First-principles data

Q: What does PBEsol+DMFT give for PdPtSi (P4/nmm) (1 + 1 superlattice)?
A: The γel is 1.971 mJ/(mol K²).

Task: estimate the PBEsol+DMFT result for SnCo8 (I4/mmm, tetragonal).
Answer: γel 159.39 mJ/(mol K²)

Q: What does PBEsol+DMFT give for Al2CoFe (Fm-3m, cubic)?
A: The γel is 9.732 mJ/(mol K²).

Task: estimate the PBEsol+DMFT result for Mo4ZrTa (F-43m, cubic) (on the lattice of HfZrMo4).
Answer: γel 9.102 mJ/(mol K²)

Q: What does PBEsol+DMFT give for IrRh (P-6m2)?
A: The γel is 7.348 mJ/(mol K²).

Q: What does PBEsol+DMFT give for Ga2Ni3IrCo2 (P-4m2, tetragonal)?
A: The γel is 72.240 mJ/(mol K²).

Q: What does PBEsol+DMFT give for Al3RhHf2 (R-3m, rhombohedral)?
A: The γel is 11.694 mJ/(mol K²).

Task: estimate the PBEsol+DMFT result for the (100) surface of Pd3Zr (I4/mmm, tetragonal) (4.0 Å film).
Answer: γel 5.340 mJ/(mol K²)

Q: What does PBEsol+DMFT give for AgNi (Pmma, orthorhombic)?
A: The γel is 18.872 mJ/(mol K²).

Task: estimate the PBEsol+DMFT result for Ni3Co4Ag (P3m1, trigonal).
Answer: γel 95.92 mJ/(mol K²)

Q: What does PBEsol+DMFT give for In2CuAg2Ni (P3m1, trigonal) (-4.5% biaxial strain in the (0001) plane)?
A: The γel is 5.166 mJ/(mol K²).

Q: What does PBEsol+DMFT give for a 2D form of RhFeSe2 (P-4m2, tetragonal) (2 layers)?
A: The γel is 5.432 mJ/(mol K²).

Task: estimate the PBEsol+DMFT result for Ti5O2 (C2/c).
Answer: γel 9.058 mJ/(mol K²)

Task: estimate the PBEsol+DMFT result for Ni3Se (Cmcm).
Answer: γel 19.000 mJ/(mol K²)

Task: estimate the PBEsol+DMFT result for CuNiAl3 (Cmcm).
Answer: γel 5.320 mJ/(mol K²)

Q: What does PBEsol+DMFT give for NbZrHfSb (I4/mmm, tetragonal)?
A: The γel is 6.184 mJ/(mol K²).

Task: estimate the PBEsol+DMFT result for CuY2O4 (I4/mmm, tetragonal).
Answer: γel 3.612 mJ/(mol K²)

Q: What does PBEsol+DMFT give for Co3PtCu5 (Fmm2)?
A: The γel is 123.93 mJ/(mol K²).

Task: estimate the PBEsol+DMFT result for WMoGe4 (Cmmm, orthorhombic).
Answer: γel 3.150 mJ/(mol K²)

Task: estimate the PBEsol+DMFT result for Mo2S3Se (Pm, monoclinic).
Answer: γel 2.052 mJ/(mol K²)

Task: estimate the PBEsol+DMFT result for the (10-11) surface of Mo2O3 (R-3c) (9.7 Å film).
Answer: γel 8.430 mJ/(mol K²)

Task: estimate the PBEsol+DMFT result for PtCuNi (Imma, orthorhombic) (at 4.5 GPa).
Answer: γel 26.361 mJ/(mol K²)

Q: What does PBEsol+DMFT give for WVSe2Te2 (P3m1, trigonal)?
A: The γel is 21.486 mJ/(mol K²).

Q: What does PBEsol+DMFT give for Hf3V3GeSi2 (P-62m, hexagonal)?
A: The γel is 14.940 mJ/(mol K²).

Task: estimate the PBEsol+DMFT result for AgPt2PdO6 (Cmmm, orthorhombic) (+0.8% biaxial strain in the (001) plane).
Answer: γel 13.88 mJ/(mol K²)

Q: What does PBEsol+DMFT give for GaCo2YCa (Imm2, orthorhombic)?
A: The γel is 16.625 mJ/(mol K²).

Q: What does PBEsol+DMFT give for ZnAuNb (Cmcm, orthorhombic)?
A: The γel is 6.003 mJ/(mol K²).

Q: What does PBEsol+DMFT give for Ni4Zr3Ge4 (Immm, orthorhombic) (+2.4% biaxial strain in the (001) plane)?
A: The γel is 6.15 mJ/(mol K²).

Task: estimate the PBEsol+DMFT result for PtMn3 (Pm-3m, cubic).
Answer: γel 53.96 mJ/(mol K²)

Task: estimate the PBEsol+DMFT result for NiPtRhOs (Pmmm, orthorhombic).
Answer: γel 14.188 mJ/(mol K²)

Q: What does PBEsol+DMFT give for Ta4MoW (Cmmm)?
A: The γel is 13.284 mJ/(mol K²).

Task: estimate the PBEsol+DMFT result for the (100) surface of AuCoBaP (P4/nmm, tetragonal) (3.8 Å film).
Answer: γel 3.564 mJ/(mol K²)